Calculated properties

According to r²SCAN, RuNiGe2 (Pmn21, No. 31) has a unit cell volume (8 atoms) of 112.8 Å³.
According to r²SCAN, La3VSi6O18 (P1) has a unit cell volume (Z = 1) of 384.2 Å³.
According to r²SCAN, Ru2HfGa (Fm-3m) has a unit cell volume of 242.4 Å³ and a number of atoms in the cell of 16.
At the SevenNet-0 (machine-learned potential) level, wurtzite InSb shows a unit cell volume of 146.2 Å³ and a number of formula units Z of 2.